CsGdO<sub>2</sub> (P6<sub>3</sub>/mmc); PET-OMat, on slabs that it relaxed and DFT didn't; mean surface energy of the equilibrium shape, from slabs that a learned potential alone relaxed 0.31 J/m²; share of the equilibrium shape on its main form of face, from slabs that a learned potential alone relaxed 47 %; flatness of the equilibrium shape, from slabs that a learned potential alone relaxed 2.09; elongation of the equilibrium shape, from slabs that a learned potential alone relaxed 1; sphericity of the equilibrium shape, from slabs that a learned potential alone relaxed 0.84